Calculated properties

| Crystal | Symmetry | Theory | Result |
|---|---|---|---|
| CuHgSCl | Pmma, No. 51 | r²SCAN with spin–orbit coupling | valence spin splitting 0.00 meV; valence spin splitting coefficient α 0.00 eV Å; conduction spin splitting 0.00 meV; conduction spin splitting coefficient α 0.00 eV Å |
| Sn3PoS8 | R-3m | r²SCAN with spin–orbit coupling | valence spin splitting 0.00 meV; valence spin splitting coefficient α 0.00 eV Å; conduction spin splitting 0.00 meV; conduction spin splitting coefficient α 0.00 eV Å |
| CaIn2O4 | Cmcm | r²SCAN with spin–orbit coupling | valence spin splitting 0.00 meV; valence spin splitting coefficient α 0.00 eV Å; conduction spin splitting 0.00 meV; conduction spin splitting coefficient α 0.00 eV Å |
| BaIn(BF4)F2 | P1, No. 1 | r²SCAN with spin–orbit coupling | valence spin splitting 0.00 meV; conduction spin splitting 0.00 meV; conduction spin splitting coefficient α 0.07 eV Å |
| LuCuZrS4 | Imma, No. 74 | r²SCAN with spin–orbit coupling | valence spin splitting 0.00 meV; valence spin splitting coefficient α 0.00 eV Å; conduction spin splitting 0.00 meV; conduction spin splitting coefficient α 0.00 eV Å |
| C19H17Cl2PPd | P-1, No. 2 | r²SCAN with spin–orbit coupling | valence spin splitting 0.00 meV; valence spin splitting coefficient α 0.00 eV Å; conduction spin splitting 0.00 meV; conduction spin splitting coefficient α 0.00 eV Å |
| iodine(I) bromide | Cmcm, No. 63 | r²SCAN with spin–orbit coupling | valence spin splitting 0.00 meV; valence spin splitting coefficient α 0.00 eV Å; conduction spin splitting 0.00 meV; conduction spin splitting coefficient α 0.00 eV Å |
| Cs2Pb(TeO3)2 | R-3m, No. 166 | r²SCAN with spin–orbit coupling | valence spin splitting 0.00 meV; valence spin splitting coefficient α 0.00 eV Å; conduction spin splitting 0.00 meV; conduction spin splitting coefficient α 0.00 eV Å |
| strontium metavanadate | C2/m, No. 12 | r²SCAN with spin–orbit coupling | valence spin splitting 0.00 meV; valence spin splitting coefficient α 0.00 eV Å; conduction spin splitting 0.00 meV; conduction spin splitting coefficient α 0.00 eV Å |
| C22H24N4O4Zn | P-1, No. 2 | r²SCAN with spin–orbit coupling | valence spin splitting 0.00 meV; valence spin splitting coefficient α 0.00 eV Å; conduction spin splitting 0.00 meV; conduction spin splitting coefficient α 0.00 eV Å |
| PbLuCuS3 | Cmcm, No. 63 | r²SCAN with spin–orbit coupling | valence spin splitting 0.00 meV; valence spin splitting coefficient α 0.00 eV Å; conduction spin splitting 0.00 meV; conduction spin splitting coefficient α 0.00 eV Å |
| Ba3PbSn2O9 | P-3m1, No. 164 | r²SCAN with spin–orbit coupling | valence spin splitting 0.00 meV; valence spin splitting coefficient α 0.00 eV Å; conduction spin splitting 0.00 meV; conduction spin splitting coefficient α 0.00 eV Å |
| TlAgCeBr6 | P-31c | r²SCAN with spin–orbit coupling | valence spin splitting 0.00 meV; valence spin splitting coefficient α 0.00 eV Å; conduction spin splitting 0.00 meV; conduction spin splitting coefficient α 0.00 eV Å |
| Ba2PdUO6 | C2/m, No. 12 | r²SCAN with spin–orbit coupling | valence spin splitting 0.00 meV; valence spin splitting coefficient α 0.00 eV Å; conduction spin splitting 0.00 meV; conduction spin splitting coefficient α 0.00 eV Å |
| monoclinic rubidium bichromate | P2_1/c, No. 14 | r²SCAN with spin–orbit coupling | valence spin splitting 0.00 meV; valence spin splitting coefficient α 0.00 eV Å; conduction spin splitting 0.00 meV; conduction spin splitting coefficient α 0.00 eV Å |
| ScNbIr2Sb2 | Pmn2_1, No. 31 | r²SCAN with spin–orbit coupling | valence spin splitting 0.00 meV; conduction spin splitting 32 meV |